Calculated properties

Calculations on C4H11NO2 (P21/c) with r2SCAN+rVV10 yield an EFG Vzz (N) of -7.71 ×10²¹ V/m², a (Vxx − Vyy)/Vzz at the N site of 0.30, a magnitude of the N quadrupole coupling constant of 3.81 MHz and a highest-frequency N NQR line of 3.14 MHz.
With DFT-HSE06, we obtain for a (011)-oriented surface of Cu2Ba2O5 (Pna21, orthorhombic) (Ba termination above O, from the bulk band edges) a surface ionization potential of 4.49 eV.
Calculations on free carriers (electrons) in Zn3CdSe4 (P-4m2, tetragonal) with HSE06 with spin–orbit coupling yield a maximum PF/τ at 300 K of 1.5 ×10¹⁰ W/(m K² s), a maximum PF/τ at 600 K of 4.0 ×10¹⁰ W/(m K² s) and a maximum PF/τ at 900 K of 7.1 ×10¹⁰ W/(m K² s).
Calculations on Cs2AsTe3 (P21/c, monoclinic) with r2SCAN+rVV10 yield a ΔE_hull of 6 meV/atom, a cohesive energy of 2.79 eV atom⁻¹, a density ρ of 4.76 g/cm3 and a formation energy with SOC of -0.765 eV atom⁻¹.
With DFT-r2SCAN, we obtain for KHTeO3 (P-1, triclinic) an E(VB) − E(VB−1) of 0.69 eV.
With DFT-r2SCAN, we obtain for NiMoP (P-62m, hexagonal) a net spin moment of 0.00 Bohr magnetons per atom.
Calculations on Nb2Eu2O7 (C2/m, monoclinic) with DFT-r2SCAN yield a net spin moment of 1.27 Bohr magnetons per atom.
With r2SCAN+rVV10, we obtain for Zn3SnO5 (P63/mmc) a density ρ of 5.60 g/cm3, a formation energy ΔEcp relative to the most competing phases of 194 meV/atom and a cohesive energy of 4.10 eV atom⁻¹.
Calculations on In2Se3 (Cc) with DFT-HSE06 yield an ε_inf of 6.63, an optical refractive index of 2.58, an optical birefringence of 0.050, a reflectance in the transparent region below the gap of 0.194 and a high-frequency polarizability α∞ of 22.7 Å³ per formula unit. Experimentally, In2Se3 (phase not stated) has an electronic permittivity of 9.53.
With DFT-r2SCAN, we obtain for Rh3Ni3Nb2 (Pmmm, orthorhombic) a plasma energy ħω_p of 3.40 eV, a root-mean-square Fermi velocity of 3.54 ×10⁵ m/s, a ρλ of 18.6 ×10⁻¹⁶ Ω m², a lowest plasma frequency ωp of 2.98 eV, an ωp,max of 3.77 eV and an electrical resistivity times electron mean free path (ρ·λ) for transport along the best axis of 13.9 ×10⁻¹⁶ Ω m².
With HSE06 with spin–orbit coupling, we obtain for Bi2Ca4O (I4/mmm, tetragonal) an intrinsic Saa(600 K) of -84 μV/K, an intrinsic Saa(900 K) of -38 μV/K, a thermopower S (undoped, c direction, 600 K) of 443 μV/K and a thermopower S (undoped, c direction, 900 K) of 320 μV/K.
Calculations on a (331)-oriented surface of FeN (F-43m, cubic) (N termination above Fe, from the bulk band edges) with DFT-r2SCAN yield a surface ionization potential of 5.15 eV.
With r2SCAN+U, we obtain for AlVF6 (R-3) a ΔE_hull of 5 meV/atom and a density ρ of 3.43 g/cm3.
Calculations on a neutral Cu-on-Al antisite in Cu2InAlSSe3 (P1) (40-atom cell) with B3PW91 (remark: doubtful: the moment doesn't fit the electron count, so bands are partly filled on this k-mesh) yield a computed largest gap near EF of 0.889 eV, a computed energy gap between occupied and unoccupied states of 0.000 eV, a net magnetic moment of the simulation cell (spin only) of 0.997 Bohr magnetons and a maximum atom-resolved spin moment of 0.185 Bohr magnetons.
Calculations on (NH4)2HPO4 (P21/c) with r2SCAN+rVV10 yield a ΔE_hull of 0.0 meV/atom, a cohesive energy of 3.94 eV atom⁻¹ and a density ρ of 1.70 g/cm3. As measured, it has a density of 1619 kg/m³, or 1.619 g/cm³ (293 K).
Calculations on HgMgS2 (P-4m2, tetragonal) with DFT-r2SCAN yield an αe of 0.989, a polaron binding energy E_pol (electron) of 26 meV, an electron polaron effective mass of 0.22 m₀, an αh of 2.04, a hole polaron binding energy of 55 meV and a hole polaron effective mass of 1.4 m₀.
With HISS, we obtain for Sn4Cu6Pd5Co (Fmmm, orthorhombic) a computed band gap of 0.00 eV.
With r2SCAN+U, we obtain for CoCuF4 (Cmmm, orthorhombic) (remark: has imaginary modes; without LO-TO splitting) a top zone-centre optical mode of 530 cm-1.
With r2SCAN with spin–orbit coupling, we obtain for Cr4AlLiS8 (F-43m, cubic) a mL(Cr) with spins along the a direction of -0.017 Bohr magnetons.
With DFT-PBEsol, we obtain for scheelite LuNbO4 (I41/a) (+1% biaxial strain in the (001) plane, other dimensions held) a lowest zone-center optical phonon frequency (negative if imaginary) of 102.8 cm-1, a mean electronic dielectric constant ε∞ of 4.992, a mean long-wavelength refractive index of 2.234 and a linear birefringence (e-ray index minus o-ray index) of -0.087.
Calculations on NiIr (P4/mmm, tetragonal) (in the IrRh lattice) with HISS yield a net spin moment of 1.07 Bohr magnetons per atom.
With r2SCAN+rVV10, we obtain for IrTl2KCl8 (P2/m, monoclinic) a N(EF) including spin-orbit coupling of 0.36 per eV per atom.
Calculations on C32H30O8S2 (P-1, triclinic) (at 1 GPa) with HSE06+D3(BJ) yield a computed band gap of 1.18 eV.
With DFT-r2SCAN, we obtain for Sc4MgLi2Ge2Si6O24 (P-1, triclinic) a volume of 12.0 Å3/atom.